r2SCAN+rVV10 predicts that RhAuSn₂ (#164) has a volumetric mass density of 10.92 g cm⁻³, an energy relative to the most stable decomposition products of -19 meV/atom, a cohesive energy of 4.44 eV/atom and a DOS(E_F) of 0.39 per eV per atom.
DFT-r2SCAN gives Y₂BeSi₂ (#63) a volumetric mass density of 4.19 g cm⁻³, an energy relative to the most stable decomposition products of 37 meV/atom, a cohesive energy of 5.03 eV/atom and a DOS(E_F) of 0.28 per eV per atom.
r2SCAN+U predicts that Bi2FeGaO6 (R3) has a volumetric mass density of 8.58 g cm⁻³ and an energy relative to the most stable decomposition products of 36 meV/atom.
r2SCAN+rVV10 gives TiTe₅ (#63) (nonmagnetic calculation) a volumetric mass density of 5.94 g cm⁻³, a cohesive energy of 3.32 eV/atom and a DOS(E_F) of 0.115 per eV per atom.
DFT-r2SCAN predicts that Co₈₇B₁₃ glass (remark: a learned potential made the glass) has a gravimetric density of 8.586 g cm⁻³, a mean number of nearest neighbours of 12.355, an avg. bond length of 2.438 Å and a formation energy per atom of 0.066 eV/atom.
DFT-r2SCAN gives RuIr₂ZnGa₂Ge₂ (#34) a volumetric mass density of 11.57 g cm⁻³, an energy relative to the most stable decomposition products of 29 meV/atom and a cohesive energy of 4.81 eV/atom.
r2SCAN+U gives Cu3SiO4 (I-42m) a volumetric mass density of 5.30 g cm⁻³ and an energy relative to the most stable decomposition products of 104 meV/atom.
DFT-r2SCAN gives ordered W₀.₅Mo₀.₅N₂ (#4) a volumetric mass density of 9.90 g cm⁻³, a cohesive energy of 5.61 eV/atom and a DOS(E_F) of 0.22 per eV per atom.
r2SCAN+rVV10 predicts that Si₀.₈₅B₀.₁₅O₁.₇₅₇N₀.₁₁₂ glass (remark: a learned potential made the glass) has a gravimetric density of 2.200 g cm⁻³, a Young's modulus of elasticity of 67.529 GPa, a mean cation coordination number of 3.851, an avg. bond length of 1.600 Å and a formation energy per atom of -2.770 eV/atom.
DFT-r2SCAN gives ordered In₀.₆₂₅Al₀.₃₇₅As₀.₆₂₅Sb₀.₃₇₅ (#160) a volumetric mass density of 5.045 g cm⁻³, an average nearest-neighbor distance of 2.608 Å, an a-axis length of 4.318 Å, a unit-cell edge length c of 85.33 Å and an average nearest-neighbor distance at the 4-coordinate Al site of 2.586 Å.
DFT-r2SCAN predicts that CsCl-type MgPd (Pm-3m) has a volumetric mass density of 6.91 g cm⁻³, an energy relative to the most stable decomposition products of -78 meV/atom, a cohesive energy of 3.62 eV/atom and a DOS(E_F) of 0.40 per eV per atom.
r2SCAN+rVV10 gives Si₀.₆₇Zr₀.₁₇Al₀.₀₉Ca₀.₀₇O₁.₁₉₁N₀.₄₆₃ glass (remark: a learned potential made the glass) a gravimetric density of 3.210 g cm⁻³, a Young's modulus of elasticity of 119 GPa, a mean cation coordination number of 4.49, an avg. bond length of 1.862 Å and a formation energy per atom of -2.55 eV/atom.
r2SCAN+rVV10 gives amorphous Zr60Bi40 oxide (remark: a learned potential made the glass) a specific mass of 6.85 g cm⁻³.
DFT-r2SCAN predicts that Li₃BO (#166) has a volumetric mass density of 1.77 g cm⁻³, an energy relative to the most stable decomposition products of 32 meV/atom, a cohesive energy of 4.01 eV/atom and a DOS(E_F) of 0.05 per eV per atom.
r2SCAN+rVV10 predicts that GaSCl (#156) has a volumetric mass density of 3.26 g cm⁻³, an energy relative to the most stable decomposition products of -29 meV/atom and a cohesive energy of 3.56 eV/atom.
r2SCAN+U predicts that TlCrF4 (C2/c) has a volumetric mass density of 6.30 g cm⁻³ and an energy relative to the most stable decomposition products of -27 meV/atom.